Simulation summary

Ta$_2$WB$_6$ (space group R$\bar{3}$m) by HSE06 => cell volume (hexagonal axes) 242.3 Å³, number of atoms in the cell 27
silicon ditelluride (space group P6$_3$/mmc) by BEEF-vdW => unit cell volume (6 atoms) 163.7 Å³, volume per atom 27.28 Å³
TaFe$_4$B$_2$ (space group Cmmm) by r²SCAN => cell volume V 147.0 Å³, number of formula units Z 2
K$_3$TaO$_8$ (space group I$\bar{4}$2m) by GGA-PBEsol => volume of the unit cell 359.7 Å³, number of formula units Z 2, volume per atom 14.99 Å³
PbSiGe$_2$ (space group P$\bar{4}$m2) by GGA-PBE => unit cell volume 108.2 Å³, number of atoms in the cell 4
C12H6F2N2O4Zn (space group Fdd2) by r2SCAN+rVV10 => volume of the unit cell 2287 Å³, number of atoms in the cell 216
WGe (space group P4/nmm) by HSE06 => volume of the unit cell (Z = 2) 60.38 Å³
Ru2ErGeC (space group Cmcm) by PET-OMat-S (machine-learned potential) => unit-cell volume (Z = 4) 311.8 Å³, volume per atom 15.59 Å³
WFeGe (space group F$\bar{4}$3m) by rev-vdW-DF2 => volume of the conventional unit cell (Z = 4) 175.9 Å³
Al$_4$NP$_2$Bi (space group Pmm2) by HSE06 => volume of the unit cell 155.3 Å³, number of atoms in the cell 8
gray tin (elemental tin) by MACE-MPA-0 (machine-learned potential) => cell volume (8 atoms) 286.4 Å³
wurtzite-derived Mg$_2$SbN$_3$ by r²SCAN => conventional cell volume (Z = 4) 324.0 Å³
Mn$_2$NiNbO$_6$ (space group R3) by GGA-PBEsol (remark: not the ground state) => volume of the unit cell (hexagonal axes, Z = 3) 308.6 Å³, volume per atom 10.29 Å³
Al2GaInSb4 (space group I-42m) by GGA-PBEsol => volume of the unit cell 485.2 Å³, number of formula units Z 2
inverse perovskite Ti$_3$AlN by LDA => unit-cell volume 66.90 Å³, number of formula units Z 1
silver orthoarsenate (space group P$\bar{4}$3n) by r²SCAN => volume of the unit cell (Z = 2) 231.4 Å³
C$_6$H$_6$ClNO$_2$S (space group Cc) by r2SCAN+rVV10 => unit cell volume (Z = 4) 750.0 Å³
TiAgZnAl (space group F-43m) by HSE03+SOC => unit cell volume (Z = 4) 254.7 Å³, volume per atom 15.92 Å³
MnPd$_2$PtO$_6$ (space group Cmmm) by HSE06 => cell volume (20 atoms) 221.2 Å³
SrPdH$_2$ (space group R$\bar{3}$m) by BEEF-vdW => unit-cell volume (hexagonal axes) 217.6 Å³, number of formula units Z 3
MgCd$_3$TeS$_3$ (space group Cm) by HSEsol => unit cell volume 418.2 Å³, number of atoms in the cell 16
Ce$_3$Co$_2$Pd$_2$P$_4$ (space group Immm) by r²SCAN => volume of the conventional unit cell (Z = 2) 385.0 Å³
Y$_4$AsPSe$_3$ (space group P$\bar{6}$m2) by r²SCAN => unit cell volume 247.9 Å³, number of formula units Z 1, volume per atom 27.54 Å³
Cs$_4$Ge(P$_2$Se$_6$)$_2$ (space group Pca2$_1$) by BEEF-vdW => conventional cell volume 3062 Å³, number of formula units Z 4, volume per atom 36.45 Å³
Si$_2$Te$_3$S (space group P1) by rev-vdW-DF2 => unit-cell volume (6 atoms) 192.7 Å³, volume per atom 32.11 Å³
V$_5$RhPt$_4$ (space group P4/mmm) by GGA-PBEsol => unit-cell volume (Z = 1) 136.6 Å³
NaCl-type lanthanum monosulphide by PET-OMat (a learned potential that was trained on PBE), at its own relaxed structure and not DFT's => unit cell volume (Z = 4) 203.1 Å³
Rb6Mg7Pb5 (space group I4mm) by r²SCAN => unit cell volume 1403 Å³, number of formula units Z 2
A15 Mo3Si (space group Pm-3n) by r²SCAN => unit cell volume (Z = 2) 116.6 Å³, volume per atom 14.57 Å³
MgCd$_4$BeS$_3$Te$_3$ (space group Cm) by GGA-PBEsol => unit cell volume 639.6 Å³, number of formula units Z 2
Li$_2$ScMnF$_7$ (space group Imma) by PBE+U => unit-cell volume (Z = 4) 598.8 Å³, volume per atom 13.61 Å³
samarium orthoaluminate (space group Pnma) by HSE06 => volume of the unit cell (20 atoms) 208.4 Å³